At the r²SCAN level, CuScSi (space group P-62m) shows a size of the Cu NMR quadrupolar coupling CQ of 2.28 MHz and a highest Cu NQR frequency of 1.14 MHz.

At the r²SCAN level, MgCa2O3 (space group Immm) shows a size of the Mg NMR quadrupolar coupling CQ of 6.20 MHz and a highest Mg NQR frequency of 1.76 MHz.

At the r²SCAN+rVV10 level, C6H5CuOS (space group P212121) shows a size of the O NMR quadrupolar coupling CQ of 9.16 MHz, a highest O NQR frequency of 2.43 MHz, an electric field gradient (EFG) Vzz at sulfur nuclei of 16.1 ×10²¹ V/m², an electric field gradient asymmetry η at the sulfur nucleus of 0.17, a size of the S NMR quadrupolar coupling CQ of 27.1 MHz and a highest S NQR frequency of 13.6 MHz.

According to r²SCAN+U, MnS2O4As2F12 (space group Fdd2) has a size of the As NMR quadrupolar coupling CQ of 40.0 MHz, a highest As NQR frequency of 20.6 MHz, an electric field gradient (EFG) Vzz at sulfur nuclei of -17.5 ×10²¹ V/m², an electric field gradient asymmetry η at the sulfur nucleus of 0.54, a size of the S NMR quadrupolar coupling CQ of 29.3 MHz and a highest S NQR frequency of 15.4 MHz.

At the r²SCAN+rVV10 level, Cs3K3HgCl8 (space group R-3m) shows a size of the K NMR quadrupolar coupling CQ of 1.99 MHz and a highest K NQR frequency of 1.02 MHz.

According to r²SCAN+rVV10, RbKOHBr (space group P21/m) has a size of the K NMR quadrupolar coupling CQ of 1.04 MHz, a highest K NQR frequency of 0.592 MHz, an electric field gradient (EFG) Vzz at oxygen nuclei of 14.3 ×10²¹ V/m², an electric field gradient asymmetry η at the oxygen nucleus of 0.06, a size of the O NMR quadrupolar coupling CQ of 8.85 MHz and a highest O NQR frequency of 2.65 MHz.

According to r²SCAN, Cu2PtNi (space group C2/m) has a size of the Cu NMR quadrupolar coupling CQ of 8.30 MHz and a highest Cu NQR frequency of 4.22 MHz.

According to r²SCAN, Co3MnZrSc (space group R3m) has a size of the Zr NMR quadrupolar coupling CQ of 9.91 MHz, a highest Zr NQR frequency of 2.97 MHz, an electric field gradient (EFG) Vzz at manganese nuclei of -4.00 ×10²¹ V/m², an electric field gradient asymmetry η at the manganese nucleus of 0.00, a size of the Mn NMR quadrupolar coupling CQ of 31.9 MHz and a highest Mn NQR frequency of 9.58 MHz.

At the r²SCAN level, GaCu2Sr (space group Pmmn) shows a size of the Cu NMR quadrupolar coupling CQ of 30.4 MHz, a highest Cu NQR frequency of 15.4 MHz, an electric field gradient (EFG) Vzz at gallium nuclei of 4.20 ×10²¹ V/m², an electric field gradient asymmetry η at the gallium nucleus of 0.67, a size of the Ga NMR quadrupolar coupling CQ of 17.3 MHz and a highest Ga NQR frequency of 9.30 MHz.

At the r²SCAN level, Zr2HfScN (space group P4/mmm) shows a size of the Hf NMR quadrupolar coupling CQ of 3152 MHz, a highest Hf NQR frequency of 676 MHz, an electric field gradient (EFG) Vzz at zirconium nuclei of -14.0 ×10²¹ V/m², an electric field gradient asymmetry η at the zirconium nucleus of 0.00, a size of the Zr NMR quadrupolar coupling CQ of 59.6 MHz and a highest Zr NQR frequency of 17.9 MHz.

According to r²SCAN, BiHf4AsP2 (space group P-6m2) has a size of the As NMR quadrupolar coupling CQ of 11.8 MHz, a highest As NQR frequency of 5.91 MHz, an electric field gradient (EFG) Vzz at phosphorus nuclei of 0.43 ×10²¹ V/m² and an electric field gradient asymmetry η at the phosphorus nucleus of 0.00.

According to r²SCAN, CaRb2F4 (space group I4/mmm) has a size of the Ca NMR quadrupolar coupling CQ of 0.037 MHz and a highest Ca NQR frequency of 0.008 MHz.